{"formula": "Ca2GaGe2", "sg": "P4/mbm", "xc": "r²SCAN", "magnitude of C_Q(Ga) [MHz]": 12.3, "highest nuclear quadrupole resonance frequency of gallium [MHz]": 6.14, "germanium electric field gradient (V_zz) [×10²¹ V/m²]": -15.7, "asymmetry parameter of the electric field gradient at Ge": 0.23, "magnitude of C_Q(Ge) [MHz]": 74.5, "highest nuclear quadrupole resonance frequency of germanium [MHz]": 12.4}
{"formula": "RbSrTaS4", "sg": "P21/m", "xc": "r²SCAN+rVV10", "magnitude of C_Q(Sr) [MHz]": 29.4, "highest nuclear quadrupole resonance frequency of strontium [MHz]": 4.81, "tantalum electric field gradient (V_zz) [×10²¹ V/m²]": -10.3, "asymmetry parameter of the electric field gradient at Ta": 0.60, "magnitude of C_Q(Ta) [MHz]": 786, "highest nuclear quadrupole resonance frequency of tantalum [MHz]": 162}
{"formula": "KTaWO6", "sg": "Ima2", "xc": "r²SCAN", "magnitude of C_Q(Ta) [MHz]": 754, "highest nuclear quadrupole resonance frequency of tantalum [MHz]": 157, "tungsten electric field gradient (V_zz) [×10²¹ V/m²]": 36.6, "asymmetry parameter of the electric field gradient at W": 0.06}
{"formula": "La2Ir4CuGa3", "sg": "P-4m2, #115", "xc": "r²SCAN", "magnitude of C_Q(Cu) [MHz]": 9.81, "highest nuclear quadrupole resonance frequency of copper [MHz]": 4.90}
{"formula": "Zn2MnBr6", "sg": "Ibam, #72", "xc": "r²SCAN+U+rVV10", "magnitude of C_Q(Mn) [MHz]": 24.1, "highest nuclear quadrupole resonance frequency of manganese [MHz]": 6.83}
{"formula": "Hf4AuZnN2", "sg": "P-6m2, #187", "xc": "r²SCAN", "magnitude of C_Q(N) [MHz]": 0.236, "highest nuclear quadrupole resonance frequency of nitrogen [MHz]": 0.177}
{"formula": "Na4SbI", "sg": "I4_1/amd, #141", "xc": "r²SCAN+rVV10", "magnitude of C_Q(Sb) [MHz]": 36.6, "highest nuclear quadrupole resonance frequency of antimony [MHz]": 11.0, "iodine electric field gradient (V_zz) [×10²¹ V/m²]": 0.72, "asymmetry parameter of the electric field gradient at I": 0.00, "magnitude of C_Q(I) [MHz]": 12.0, "highest nuclear quadrupole resonance frequency of iodine [MHz]": 3.61}
{"formula": "K2SrMnCl6", "sg": "P2_1/c, #14", "xc": "r²SCAN+U+rVV10", "magnitude of C_Q(Sr) [MHz]": 4.25, "highest nuclear quadrupole resonance frequency of strontium [MHz]": 0.671, "manganese electric field gradient (V_zz) [×10²¹ V/m²]": 0.60, "asymmetry parameter of the electric field gradient at Mn": 0.31, "magnitude of C_Q(Mn) [MHz]": 4.75, "highest nuclear quadrupole resonance frequency of manganese [MHz]": 1.40}
{"formula": "Ti2CrIr2CuAl2", "sg": "P-4m2, #115", "xc": "r²SCAN", "magnitude of C_Q(Cr) [MHz]": 1.95, "highest nuclear quadrupole resonance frequency of chromium [MHz]": 1.03, "copper electric field gradient (V_zz) [×10²¹ V/m²]": -1.06, "asymmetry parameter of the electric field gradient at Cu": 0.06, "magnitude of C_Q(Cu) [MHz]": 5.62, "highest nuclear quadrupole resonance frequency of copper [MHz]": 2.81}
{"formula": "MnZr(AsO4)2", "sg": "I-4m2, #119", "xc": "r²SCAN+U", "magnitude of C_Q(Zr) [MHz]": 1.47, "highest nuclear quadrupole resonance frequency of zirconium [MHz]": 0.441}
{"formula": "LiSr3TcO6", "sg": "R-3c, #167", "xc": "r²SCAN", "magnitude of C_Q(Sr) [MHz]": 37.4, "highest nuclear quadrupole resonance frequency of strontium [MHz]": 5.86, "technetium electric field gradient (V_zz) [×10²¹ V/m²]": -10.1, "asymmetry parameter of the electric field gradient at Tc": 0.17, "magnitude of C_Q(Tc) [MHz]": 31.5, "highest nuclear quadrupole resonance frequency of technetium [MHz]": 5.24}
{"formula": "Zn2GeF8", "sg": "C2/m", "xc": "r²SCAN", "magnitude of C_Q(Ge) [MHz]": 12.5, "highest nuclear quadrupole resonance frequency of germanium [MHz]": 2.08}
{"formula": "SrCa2Ag9", "sg": "R-3m, #166", "xc": "r²SCAN", "magnitude of C_Q(Ca) [MHz]": 0.067, "highest nuclear quadrupole resonance frequency of calcium [MHz]": 0.014}
{"formula": "CeMnAsO", "sg": "P4/nmm, #129", "xc": "r²SCAN", "magnitude of C_Q(As) [MHz]": 21.8, "highest nuclear quadrupole resonance frequency of arsenic [MHz]": 10.9, "oxygen electric field gradient (V_zz) [×10²¹ V/m²]": -0.59, "asymmetry parameter of the electric field gradient at O": 0.59, "magnitude of C_Q(O) [MHz]": 0.363, "highest nuclear quadrupole resonance frequency of oxygen [MHz]": 0.103}
{"formula": "LaMnCoP2", "sg": "I-4m2, #119", "xc": "r²SCAN", "magnitude of C_Q(Mn) [MHz]": 7.30, "highest nuclear quadrupole resonance frequency of manganese [MHz]": 2.15, "cobalt electric field gradient (V_zz) [×10²¹ V/m²]": 2.66, "asymmetry parameter of the electric field gradient at Co": 0.03, "magnitude of C_Q(Co) [MHz]": 27.0, "highest nuclear quadrupole resonance frequency of cobalt [MHz]": 5.79}
{"formula": "potassium tetraselenoantimonate", "sg": "R3c, #161", "xc": "r²SCAN+rVV10", "magnitude of C_Q(Sb) [MHz]": 22.5, "highest nuclear quadrupole resonance frequency of antimony [MHz]": 6.74}
{"formula": "BaSrAg4", "sg": "Immm, #71", "xc": "r²SCAN", "magnitude of C_Q(Sr) [MHz]": 2.99, "highest nuclear quadrupole resonance frequency of strontium [MHz]": 0.476, "silver electric field gradient (V_zz) [×10²¹ V/m²]": 8.79, "asymmetry parameter of the electric field gradient at Ag": 0.05}
{"formula": "LiGaSeS", "sg": "Cc", "xc": "r²SCAN", "magnitude of C_Q(S) [MHz]": 17.5, "highest nuclear quadrupole resonance frequency of sulfur [MHz]": 9.88}
{"formula": "MgCuSn2As4", "sg": "I-4, #82", "xc": "r²SCAN+rVV10", "magnitude of C_Q(Cu) [MHz]": 3.59, "highest nuclear quadrupole resonance frequency of copper [MHz]": 1.80, "arsenic electric field gradient (V_zz) [×10²¹ V/m²]": -18.2, "asymmetry parameter of the electric field gradient at As": 0.57, "magnitude of C_Q(As) [MHz]": 137, "highest nuclear quadrupole resonance frequency of arsenic [MHz]": 72.1}
{"formula": "HfNiSi3", "sg": "Cmmm, #65", "xc": "r²SCAN", "magnitude of C_Q(Ni) [MHz]": 5.01, "highest nuclear quadrupole resonance frequency of nickel [MHz]": 2.52}
{"formula": "SrCaCuF6", "sg": "C2/c, #15", "xc": "r²SCAN+U", "magnitude of C_Q(Ca) [MHz]": 2.44, "highest nuclear quadrupole resonance frequency of calcium [MHz]": 0.517, "copper electric field gradient (V_zz) [×10²¹ V/m²]": 29.8, "asymmetry parameter of the electric field gradient at Cu": 0.04, "magnitude of C_Q(Cu) [MHz]": 159, "highest nuclear quadrupole resonance frequency of copper [MHz]": 79.4}
{"formula": "TaMoCo6", "sg": "Pmm2, #25", "xc": "r²SCAN", "magnitude of C_Q(Mo) [MHz]": 0.636, "highest nuclear quadrupole resonance frequency of molybdenum [MHz]": 0.179}
{"formula": "ZnGa5Al4", "sg": "I4", "xc": "r²SCAN", "magnitude of C_Q(Al) [MHz]": 4.97, "highest nuclear quadrupole resonance frequency of aluminum [MHz]": 1.42}
{"formula": "RbNaHfS3", "sg": "C2/c, #15", "xc": "r²SCAN+rVV10", "magnitude of C_Q(Na) [MHz]": 0.808, "highest nuclear quadrupole resonance frequency of sodium [MHz]": 0.431, "hafnium electric field gradient (V_zz) [×10²¹ V/m²]": -6.48, "asymmetry parameter of the electric field gradient at Hf": 0.97, "magnitude of C_Q(Hf) [MHz]": 528, "highest nuclear quadrupole resonance frequency of hafnium [MHz]": 102}
{"formula": "Ti2Mn3Al", "sg": "P6_3/mmc, #194", "xc": "r²SCAN", "magnitude of C_Q(Mn) [MHz]": 24.2, "highest nuclear quadrupole resonance frequency of manganese [MHz]": 7.21, "aluminum electric field gradient (V_zz) [×10²¹ V/m²]": -1.68, "asymmetry parameter of the electric field gradient at Al": 0.10, "magnitude of C_Q(Al) [MHz]": 5.95, "highest nuclear quadrupole resonance frequency of aluminum [MHz]": 1.78}
{"formula": "LaNb2Ni9", "sg": "R-3m", "xc": "r²SCAN", "magnitude of C_Q(Nb) [MHz]": 39.6, "highest nuclear quadrupole resonance frequency of niobium [MHz]": 6.60}
{"formula": "KPuO(AsO4)", "sg": "C2/c, #15", "xc": "r²SCAN+U", "magnitude of C_Q(As) [MHz]": 8.13, "highest nuclear quadrupole resonance frequency of arsenic [MHz]": 4.25}
{"formula": "EuNi2Sb2", "sg": "I4/mmm, #139", "xc": "r²SCAN", "magnitude of C_Q(Ni) [MHz]": 2.36, "highest nuclear quadrupole resonance frequency of nickel [MHz]": 1.18, "antimony electric field gradient (V_zz) [×10²¹ V/m²]": 21.6, "asymmetry parameter of the electric field gradient at Sb": 0.00, "magnitude of C_Q(Sb) [MHz]": 283, "highest nuclear quadrupole resonance frequency of antimony [MHz]": 84.9}
{"formula": "Hf2TiO6", "sg": "P4_2/mnm, #136", "xc": "r²SCAN", "magnitude of C_Q(Ti) [MHz]": 11.6, "highest nuclear quadrupole resonance frequency of titanium [MHz]": 2.44}
{"formula": "TiIrGe", "sg": "Pnma, #62", "xc": "r²SCAN", "magnitude of C_Q(Ge) [MHz]": 15.2, "highest nuclear quadrupole resonance frequency of germanium [MHz]": 2.52}
{"formula": "Ti2Rh5As", "sg": "Pbam, #55", "xc": "r²SCAN", "magnitude of C_Q(As) [MHz]": 68.3, "highest nuclear quadrupole resonance frequency of arsenic [MHz]": 34.5}
{"formula": "germanium(II) chloride", "sg": "C2/c, #15", "xc": "r²SCAN+rVV10", "magnitude of C_Q(Cl) [MHz]": 25.5, "highest nuclear quadrupole resonance frequency of chlorine [MHz]": 14.3}